C26H22N4O6 [P-1] by r2SCAN+rVV10 -> elastic constant (C44) 9.8 GPa, elastic constant (C55) 4.8 GPa, elastic constant (C66) 5.2 GPa, elastic constant (C14) -0.7 GPa, elastic constant (C15) 2.1 GPa, elastic constant (C16) 0.5 GPa
LaMg11Al [C2/m] by r2SCAN -> elastic constant (C11) 85.7 GPa, elastic constant (C12) 17.6 GPa, elastic constant (C13) 21.1 GPa, elastic constant (C22) 83.6 GPa, elastic constant (C23) 29.3 GPa, elastic constant (C33) 81.3 GPa
C14H14CoN2O4 [P-1] by r2SCAN+rVV10 -> elastic constant (C11) 14.8 GPa, elastic constant (C12) 14.9 GPa, elastic constant (C13) 15.0 GPa, elastic constant (C22) 28.5 GPa, elastic constant (C23) 23.6 GPa, elastic constant (C33) 82.8 GPa
YNb2Mn9 [C2/m] by r2SCAN -> elastic constant (C44) 62.4 GPa, elastic constant (C55) 75.2 GPa, elastic constant (C66) 76.4 GPa, elastic constant (C15) -1.8 GPa, elastic constant (C25) -4.9 GPa, elastic constant (C35) -6.9 GPa
MnGaSn [I4/mmm] by r2SCAN -> elastic constant (C11) 101 GPa, elastic constant (C12) 45.0 GPa, elastic constant (C13) 41.4 GPa, elastic constant (C33) 149 GPa, elastic constant (C44) 42.9 GPa, elastic constant (C66) 35.3 GPa
BiMgO3 [R3] by r2SCAN -> elastic constant (C15) -11.4 GPa
ScIrGa5 [P4/mmm] by r2SCAN -> elastic constant (C11) 194 GPa, elastic constant (C12) 38.7 GPa, elastic constant (C13) 82.2 GPa, elastic constant (C33) 176 GPa, elastic constant (C44) 47.1 GPa, elastic constant (C66) 26.0 GPa
Ca2CoAlO5 [P1] by r2SCAN+U -> elastic constant (C45) -0.8 GPa, elastic constant (C46) 1.9 GPa, elastic constant (C56) 2.1 GPa
grattarolaite (Fe3O3(PO4)) by r2SCAN+U -> elastic constant (C11) 205 GPa, elastic constant (C12) 110 GPa, elastic constant (C13) 131 GPa, elastic constant (C33) 266 GPa, elastic constant (C44) 63.6 GPa, elastic constant (C14) -10.3 GPa
La3TiSb5 [P6_3/mcm] by r2SCAN+rVV10 -> elastic constant (C11) 115 GPa, elastic constant (C12) 46.4 GPa, elastic constant (C13) 35.1 GPa, elastic constant (C33) 124 GPa, elastic constant (C44) 36.6 GPa
Sc4HfPt5 [P4/mmm] by r2SCAN -> elastic constant (C11) 189 GPa, elastic constant (C12) 125 GPa, elastic constant (C13) 125 GPa, elastic constant (C33) 189 GPa, elastic constant (C44) 51.1 GPa, elastic constant (C66) 53.6 GPa
K5ReO6 [C2/m] by r2SCAN -> elastic constant (C46) -3.1 GPa
FeNi4Zn3 [P4/mmm] by r2SCAN -> elastic constant (C11) 224 GPa, elastic constant (C12) 102 GPa, elastic constant (C13) 161 GPa, elastic constant (C33) 206 GPa, elastic constant (C44) 119 GPa, elastic constant (C66) 74.5 GPa
La3Cu4 [Cmcm] by r2SCAN -> elastic constant (C44) 9.7 GPa, elastic constant (C55) 21.1 GPa, elastic constant (C66) 8.0 GPa
YAu2Zn5 [Immm] by r2SCAN -> elastic constant (C11) 100 GPa, elastic constant (C12) 84.0 GPa, elastic constant (C13) 84.9 GPa, elastic constant (C22) 124 GPa, elastic constant (C23) 88.1 GPa, elastic constant (C33) 170 GPa
ZrAuInGa [Pmmm] by r2SCAN -> elastic constant (C44) 49.5 GPa, elastic constant (C55) 56.1 GPa, elastic constant (C66) 67.3 GPa
BaCoP [Cmce] by r2SCAN -> elastic constant (C11) 89.8 GPa, elastic constant (C12) 30.3 GPa, elastic constant (C13) 29.4 GPa, elastic constant (C22) 159 GPa, elastic constant (C23) 56.8 GPa, elastic constant (C33) 159 GPa
melilite-type Ba2FeGe2O7 by r2SCAN+U and HSE06 -> elastic constant (C11) 128 GPa, elastic constant (C12) 69.3 GPa, elastic constant (C13) 55.6 GPa, elastic constant (C33) 113 GPa, elastic constant (C44) 30.9 GPa, elastic constant (C66) 39.0 GPa
TeSe2 [P2_1] by r2SCAN+rVV10 -> elastic constant (C46) 1.7 GPa
Tl2CeAg2Te4 [C2/m] by r2SCAN+rVV10 -> elastic constant (C46) 4.9 GPa
FeCl2 [C2/m] by r2SCAN+U+rVV10 -> elastic constant (C11) 76.1 GPa, elastic constant (C12) 22.2 GPa, elastic constant (C13) 10.4 GPa, elastic constant (C22) 84.5 GPa, elastic constant (C23) 9.8 GPa, elastic constant (C33) 27.3 GPa
La5InTe4 [I4/m] by r2SCAN+rVV10 -> elastic constant (C11) 123 GPa, elastic constant (C12) 30.1 GPa, elastic constant (C13) 12.8 GPa, elastic constant (C33) 145 GPa, elastic constant (C44) 15.3 GPa, elastic constant (C66) 32.3 GPa
CaLa3Au2 [Pmc2_1] by r2SCAN -> elastic constant (C11) 63.8 GPa, elastic constant (C12) 36.7 GPa, elastic constant (C13) 31.7 GPa, elastic constant (C22) 72.0 GPa, elastic constant (C23) 37.5 GPa, elastic constant (C33) 49.3 GPa
La6Mg23Te [Fm-3m] by r2SCAN -> elastic constant (C11) 63.9 GPa, elastic constant (C12) 28.2 GPa, elastic constant (C44) 30.1 GPa
Mg2PdPt [Cmmm] by r2SCAN -> elastic constant (C11) 191 GPa, elastic constant (C12) 109 GPa, elastic constant (C13) 65.2 GPa, elastic constant (C22) 146 GPa, elastic constant (C23) 98.1 GPa, elastic constant (C33) 213 GPa
Fe2P2O7 [P-1] by r2SCAN+U -> elastic constant (C11) 164 GPa, elastic constant (C12) 123 GPa, elastic constant (C13) 67.7 GPa, elastic constant (C22) 232 GPa, elastic constant (C23) 107 GPa, elastic constant (C33) 148 GPa
BiNiO3 [R3] by r2SCAN+U -> elastic constant (C11) 243 GPa, elastic constant (C12) 125 GPa, elastic constant (C13) 91.8 GPa, elastic constant (C33) 166 GPa, elastic constant (C44) 66.1 GPa, elastic constant (C14) -3.0 GPa
Ti2S3 [R-3] by r2SCAN -> elastic constant (C15) -4.0 GPa
AgSc(SeO4)2 [C2/m] by r2SCAN -> elastic constant (C44) 23.7 GPa, elastic constant (C55) 17.7 GPa, elastic constant (C66) 25.9 GPa, elastic constant (C15) 18.5 GPa, elastic constant (C25) 18.5 GPa, elastic constant (C35) 13.9 GPa
Ag2SiSe3 [P2_1/c] by r2SCAN -> elastic constant (C44) 14.5 GPa, elastic constant (C55) 14.3 GPa, elastic constant (C66) 12.7 GPa, elastic constant (C15) 0.8 GPa, elastic constant (C25) 5.4 GPa, elastic constant (C35) 1.6 GPa
C10H10Ag3N3O12S2 [Pc] by r2SCAN+rVV10 -> elastic constant (C44) 13.5 GPa, elastic constant (C55) 8.8 GPa, elastic constant (C66) 7.4 GPa, elastic constant (C15) 2.4 GPa, elastic constant (C25) 2.1 GPa, elastic constant (C35) 10.9 GPa
Sc2HfRu3Si3 [Amm2] by r2SCAN -> elastic constant (C11) 230 GPa, elastic constant (C12) 127 GPa, elastic constant (C13) 138 GPa, elastic constant (C22) 337 GPa, elastic constant (C23) 107 GPa, elastic constant (C33) 339 GPa